formula  symmetry  functional  result
SnTi₄C₂Se  P6̄m2, hexagonal  r²SCAN  cell volume (8 atoms) 113.5 Å³
VTaN₂  P6̄m2, hexagonal  r²SCAN  cell volume 38.87 Å³; number of formula units Z 1; volume per atom 9.717 Å³
CdI2-type magnesium iodide  -  PBE+D4  cell volume (3 atoms) 101.0 Å³
ZrTiSi2  Pmc21  CHGNet 0.3.0 (machine-learned potential)  cell volume (8 atoms) 132.3 Å³
Ag₂Mg₂Y  P3̄m1, trigonal  r²SCAN  cell volume 115.9 Å³; number of formula units Z 1
InAu2Sb  R-3m  PET-MAD-S 1.6 (machine-learned potential)  cell volume (hexagonal axes, Z = 3) 273.7 Å³; volume per atom 22.81 Å³
Ni₃Cd₂Si  R3̄m, rhombohedral  r2SCAN+rVV10  cell volume (hexagonal axes) 240.7 Å³; number of atoms in the cell 18; volume per atom 13.37 Å³
Nb₂Mg₂S₇  C2/m, monoclinic  PBEsol  cell volume 531.2 Å³; number of atoms in the cell 22; volume per atom 24.15 Å³